Calculated properties

a search for surface states (r2SCAN) predicts that Ba2ZnSb2 [Ibam] has a semilocal-DFT surface bandgap of 0.59 eV.
r2SCAN meta-GGA predicts that RaSr2In6O12 [P-6, No. 174] has an energy separation between the two highest valence bands of 0.00 eV.
MACE-MPA-0 (machine-learned potential) predicts that V3Mn2Fe [P4/mmm, No. 123] has a mean atomic volume of 11.9 Å3/atom.
r2SCAN meta-GGA predicts that Ta3Ni20B6 [Fm-3m, No. 225] has a lightness (L*) of 80, a CIE 1976 a* coordinate of 1, a b* value of 5 and a CIE 1976 a,b chroma of 6.
r2SCAN+SOC gives L12 FePd3 [Pm-3m, No. 221] an average DOS within approximately ±0.2 eV of the Fermi level of 0.645 states/eV per atom, a max. atomic spin moment m_s of 3.503 μB and a maximum absolute m_orb over all atomic sites of 0.061 μB. Experiment gives it an ordered moment of 3.1 μB (ordered, for Fe).
HSE06 hybrid DFT predicts that Ac2Ge2O7 [P21/c] has a calculated minimum direct band gap of 5.43 eV and a calculated SOC-corrected band gap of 5.31 eV.
r2SCAN meta-GGA gives KBa2LaF8 [I-4m2, No. 119] a mean Bader effective charge Q_B of K of 0.89 e, a mean Bader effective charge Q_B of Ba of 1.72 e, a mean Bader effective charge Q_B of La of 2.37 e and a mean Bader effective charge Q_B of F of -0.84 e.
HSE06 hybrid DFT predicts that C14H24CuN2O10S4 [P-1, No. 2] has a calculated electronic band gap of 3.95 eV.
r2SCAN+rVV10 gives C9H9N3O4 [P-1, No. 2] a DOS effective mass m_d* of the conduction band of 6.1 mₑ, a conduction band effective density of states N_c at room temperature of 3.8e+20 cm⁻³, a ΔE to next CB of 0.23 eV, a hole density-of-states effective mass of 19 mₑ, an effective valence band density of states (300 K) of 2e+21 cm⁻³ and an energy separation between the two highest valence bands of 0.14 eV.
r2SCAN meta-GGA predicts that the (11-1) surface of Na4SnO3 [Cc] (remark: may be polar) has a surface formation energy of 0.57 J/m2.
r2SCAN shifted to the HSE06 gap predicts that FeSi4P4 [P1, No. 1] has a refractive index n (λ → ∞) of 3.61, a high-frequency dielectric constant of 13.0, a refractive index at 589 nm of 4.13, a zero-frequency electronic birefringence Δn(0) of 0.158, a birefringence at a wavelength of 589 nm of 0.240 and a photon energy at which the direct absorption coefficient reaches 1 μm⁻¹ of 2.35 eV.
r2SCAN meta-GGA predicts that the (01-15) surface of Ca3(PO4)2 [R-3] has a surface formation energy of 0.80 J/m2.